Calculated properties

According to r²SCAN, At1 Eu1 F5 Pb2 [P4/nmm, tetragonal] has a plasma frequency of 0.65 eV, a rms Fermi velocity of 1.66 ×10⁵ m/s, a resistivity times mean free path of 442 ×10⁻¹⁶ Ω m², a lowest plasma frequency of 0.62 eV, a highest plasma frequency of 0.66 eV and a resistivity times mean free path along best axis of 426 ×10⁻¹⁶ Ω m².
At the r²SCAN level, La2Rh3InGe4 [P-4m2] shows a plasma frequency of 4.07 eV, a rms Fermi velocity of 4.91 ×10⁵ m/s, a resistivity times mean free path of 15.3 ×10⁻¹⁶ Ω m², a lowest plasma frequency of 2.54 eV, a highest plasma frequency of 4.65 eV and a resistivity times mean free path along best axis of 12.1 ×10⁻¹⁶ Ω m².
At the r²SCAN level, Al1 Ca2 O6 Pt1 [P21/c, monoclinic] shows a plasma frequency of 1.80 eV, a rms Fermi velocity of 1.85 ×10⁵ m/s, a resistivity times mean free path of 30.5 ×10⁻¹⁶ Ω m², a lowest plasma frequency of 1.77 eV, a highest plasma frequency of 1.84 eV and a resistivity times mean free path along best axis of 29.1 ×10⁻¹⁶ Ω m².
According to r²SCAN, Au2 Ca1 Si2 [P4/nmm, tetragonal] has a plasma frequency of 5.35 eV, a rms Fermi velocity of 8.14 ×10⁵ m/s, a resistivity times mean free path of 14.6 ×10⁻¹⁶ Ω m², a lowest plasma frequency of 4.75 eV, a highest plasma frequency of 5.63 eV and a resistivity times mean free path along best axis of 13.2 ×10⁻¹⁶ Ω m².
At the r²SCAN level, SmMn6Ge6 [P6/mmm] shows a plasma frequency of 2.01 eV, a rms Fermi velocity of 2.99 ×10⁵ m/s, a resistivity times mean free path of 38.1 ×10⁻¹⁶ Ω m², a lowest plasma frequency of 1.27 eV, a highest plasma frequency of 2.30 eV and a resistivity times mean free path along best axis of 29.9 ×10⁻¹⁶ Ω m².
According to r²SCAN, Ti4CuInC2 [P-6m2] has a plasma frequency of 3.29 eV, a rms Fermi velocity of 3.58 ×10⁵ m/s, a resistivity times mean free path of 18.1 ×10⁻¹⁶ Ω m², a lowest plasma frequency of 1.46 eV, a highest plasma frequency of 3.90 eV and a resistivity times mean free path along best axis of 13.3 ×10⁻¹⁶ Ω m².
At the r²SCAN level, Ga4 Ir3 La2 Ni1 [P-4m2, tetragonal] shows a plasma frequency of 3.94 eV, a rms Fermi velocity of 4.52 ×10⁵ m/s, a resistivity times mean free path of 14.8 ×10⁻¹⁶ Ω m², a lowest plasma frequency of 2.87 eV, a highest plasma frequency of 4.38 eV and a resistivity times mean free path along best axis of 11.8 ×10⁻¹⁶ Ω m².
According to r²SCAN, C2 In2 Nb3 Ta1 [P3m1, trigonal] has a plasma frequency of 4.25 eV, a rms Fermi velocity of 5.14 ×10⁵ m/s, a resistivity times mean free path of 15.1 ×10⁻¹⁶ Ω m², a lowest plasma frequency of 3.07 eV, a highest plasma frequency of 4.73 eV and a resistivity times mean free path along best axis of 12.7 ×10⁻¹⁶ Ω m².
At the r²SCAN level, C2 Ni1 Y1 [Amm2, orthorhombic] shows a plasma frequency of 3.22 eV, a rms Fermi velocity of 4.25 ×10⁵ m/s, a resistivity times mean free path of 20.9 ×10⁻¹⁶ Ω m², a lowest plasma frequency of 1.90 eV, a highest plasma frequency of 4.58 eV and a resistivity times mean free path along best axis of 10.3 ×10⁻¹⁶ Ω m².
According to r²SCAN, Hf6 Pd1 Te2 [P-62m, hexagonal] has a plasma frequency of 3.09 eV, a rms Fermi velocity of 4.15 ×10⁵ m/s, a resistivity times mean free path of 21.9 ×10⁻¹⁶ Ω m², a lowest plasma frequency of 1.21 eV, a highest plasma frequency of 5.08 eV and a resistivity times mean free path along best axis of 8.19 ×10⁻¹⁶ Ω m².
At the r²SCAN level, Hf1 Ni7 P2 [I4/mmm, tetragonal] shows a plasma frequency of 3.53 eV, a rms Fermi velocity of 3.81 ×10⁵ m/s, a resistivity times mean free path of 15.9 ×10⁻¹⁶ Ω m², a lowest plasma frequency of 2.44 eV, a highest plasma frequency of 3.96 eV and a resistivity times mean free path along best axis of 12.2 ×10⁻¹⁶ Ω m².
At the r²SCAN level, As1 Ca1 Ni1 [P-6m2, hexagonal] shows a plasma frequency of 4.70 eV, a rms Fermi velocity of 5.36 ×10⁵ m/s, a resistivity times mean free path of 13.1 ×10⁻¹⁶ Ω m², a lowest plasma frequency of 2.25 eV, a highest plasma frequency of 5.53 eV and a resistivity times mean free path along best axis of 10.1 ×10⁻¹⁶ Ω m².
According to r²SCAN, Ga1 Zr5 [Cmmm, orthorhombic] has a plasma frequency of 3.17 eV, a rms Fermi velocity of 2.71 ×10⁵ m/s, a resistivity times mean free path of 14.2 ×10⁻¹⁶ Ω m², a lowest plasma frequency of 3.13 eV, a highest plasma frequency of 3.19 eV and a resistivity times mean free path along best axis of 12.9 ×10⁻¹⁶ Ω m².
According to r²SCAN, Co5 Ga4 W1 [P4/mmm, tetragonal] has a plasma frequency of 3.73 eV, a rms Fermi velocity of 4.87 ×10⁵ m/s, a resistivity times mean free path of 18.8 ×10⁻¹⁶ Ω m², a lowest plasma frequency of 2.38 eV, a highest plasma frequency of 4.24 eV and a resistivity times mean free path along best axis of 14.6 ×10⁻¹⁶ Ω m².
According to r²SCAN, Fe1 Ni4 Pt7 [P-1, triclinic] has a plasma frequency of 4.26 eV, a rms Fermi velocity of 3.46 ×10⁵ m/s, a resistivity times mean free path of 11.7 ×10⁻¹⁶ Ω m², a lowest plasma frequency of 3.90 eV, a highest plasma frequency of 4.72 eV and a resistivity times mean free path along best axis of 10.1 ×10⁻¹⁶ Ω m².
According to r²SCAN, Fe1 Mo1 Ni6 [P4/mmm, tetragonal] has a plasma frequency of 2.80 eV, a rms Fermi velocity of 2.12 ×10⁵ m/s, a resistivity times mean free path of 15.1 ×10⁻¹⁶ Ω m², a lowest plasma frequency of 2.71 eV, a highest plasma frequency of 2.85 eV and a resistivity times mean free path along best axis of 14.3 ×10⁻¹⁶ Ω m².
At the r²SCAN level, Ga1 La1 Mg1 Y1 [F-43m, cubic] shows a plasma frequency of 2.75 eV, a rms Fermi velocity of 3.41 ×10⁵ m/s and a resistivity times mean free path of 24.1 ×10⁻¹⁶ Ω m².
According to r²SCAN, Ga5 La12 Sn1 [Immm, orthorhombic] has a plasma frequency of 1.23 eV, a rms Fermi velocity of 1.50 ×10⁵ m/s, a resistivity times mean free path of 53.3 ×10⁻¹⁶ Ω m², a lowest plasma frequency of 1.06 eV, a highest plasma frequency of 1.44 eV and a resistivity times mean free path along best axis of 41.3 ×10⁻¹⁶ Ω m².
According to r²SCAN, Ag3 Mg2 S6 Sn1 [C2/m, monoclinic] has a plasma frequency of 2.45 eV, a rms Fermi velocity of 2.89 ×10⁵ m/s, a resistivity times mean free path of 26.7 ×10⁻¹⁶ Ω m², a lowest plasma frequency of 2.13 eV, a highest plasma frequency of 2.94 eV and a resistivity times mean free path along best axis of 20.6 ×10⁻¹⁶ Ω m².
According to r²SCAN, CaY2Ge2 [P4/mbm] has a plasma frequency of 2.03 eV, a rms Fermi velocity of 3.64 ×10⁵ m/s, a resistivity times mean free path of 43.9 ×10⁻¹⁶ Ω m², a lowest plasma frequency of 2.01 eV, a highest plasma frequency of 2.05 eV and a resistivity times mean free path along best axis of 43.9 ×10⁻¹⁶ Ω m².
At the r²SCAN level, Mg1 Sc4 Y1 [P4/mmm, tetragonal] shows a plasma frequency of 2.35 eV, a rms Fermi velocity of 2.46 ×10⁵ m/s, a resistivity times mean free path of 24.1 ×10⁻¹⁶ Ω m², a lowest plasma frequency of 1.67 eV, a highest plasma frequency of 2.62 eV and a resistivity times mean free path along best axis of 19.8 ×10⁻¹⁶ Ω m².
At the r²SCAN level, Pt1 Tm2 [Pnma, orthorhombic] shows a plasma frequency of 2.53 eV, a rms Fermi velocity of 2.66 ×10⁵ m/s, a resistivity times mean free path of 21.9 ×10⁻¹⁶ Ω m², a lowest plasma frequency of 1.77 eV, a highest plasma frequency of 3.15 eV and a resistivity times mean free path along best axis of 14.3 ×10⁻¹⁶ Ω m².
According to r²SCAN, Cr3 Ir3 Rh2 [Immm, orthorhombic] has a plasma frequency of 4.41 eV, a rms Fermi velocity of 3.86 ×10⁵ m/s, a resistivity times mean free path of 10.7 ×10⁻¹⁶ Ω m², a lowest plasma frequency of 3.55 eV, a highest plasma frequency of 4.79 eV and a resistivity times mean free path along best axis of 9.07 ×10⁻¹⁶ Ω m².
According to r²SCAN, Ca3 La3 Pt4 [Amm2, orthorhombic] has a plasma frequency of 2.32 eV, a rms Fermi velocity of 2.66 ×10⁵ m/s, a resistivity times mean free path of 26.4 ×10⁻¹⁶ Ω m², a lowest plasma frequency of 2.03 eV, a highest plasma frequency of 2.60 eV and a resistivity times mean free path along best axis of 21.6 ×10⁻¹⁶ Ω m².